{"formula": "CsCdH", "sg": "Cmcm", "xc": "HSE06 hybrid DFT", "theoretical bandgap energy [eV]": 0.00}
{"formula": "F₈Ge₃", "sg": "P2₁/c, No. 14", "xc": "GW (G0W0@r²SCAN)", "theoretical bandgap energy [eV]": 7.82}
{"formula": "In4Se3S", "sg": "R3m", "case": "+0.5% uniaxial strain along [11-20]", "xc": "rVV10", "remark": "doubtful: the gap is so narrow that the bands may be crossed or inverted", "theoretical bandgap energy [eV]": 0.12}
{"formula": "C₇H₉BO₃", "sg": "P2₁/c, No. 14", "xc": "r²SCAN+rVV10", "theoretical bandgap energy [eV]": 3.83}
{"formula": "K₂CmF₇", "sg": "C2/c, No. 15", "xc": "HSE06 hybrid DFT", "theoretical bandgap energy [eV]": 1.00}
{"formula": "CaCr₁.₅V₀.₅O₄", "sg": "P2₁/c, No. 14", "case": "disordered solid solution", "xc": "HSE06 hybrid DFT", "theoretical bandgap energy [eV]": 2.92}
{"formula": "Bi₂Sc₃Te", "sg": "I4/mmm, No. 139", "xc": "r2SCAN meta-GGA", "theoretical bandgap energy [eV]": 0.00}
{"formula": "C₄H₂₀B₂₀Te₄", "sg": "P1̄, No. 2", "xc": "HSE06 hybrid DFT", "theoretical bandgap energy [eV]": 3.12}